PET-MAD-S 1.6 (machine-learned potential) run on LaZnAs in P63/mmc, No. 194 finished: cell volume V (6 atoms) = 135.8 Å³
SCAN run on AlOCl in Pmmn finished: cell volume V = 90.54 Å³, number of atoms in the cell = 6, volume per atom = 15.09 Å³